DFT results

Compound, Space group, Method, Density of states effective mass for electrons [m_0], N_c at 300 K [cm⁻³], Energy difference between the first and second conduction bands [eV], Effective hole mass [m_0], m_h* (DOS) [m_0], N_v at 300 K [cm⁻³]
hexagonal WZnN2, P6_3/mmc, DFT-r2SCAN, 1.6, 5e+19, 1.21, 0.66, 0.65, 1.3e+19
triclinic C14H12O5, P-1, r²SCAN+rVV10, 8.7, 6.4e+20, 0.01, 2.8, 4.2, 2.1e+20
monoclinic C9H13ClN2O6, P2_1, r²SCAN+rVV10, 12, 1e+21, 0.00, 6.6, 13, 1.1e+21
monoclinic ZnRb2O2, P2_1/c, DFT-r2SCAN, 0.41, 6.6e+18, 0.83, 18, 11, 8.7e+20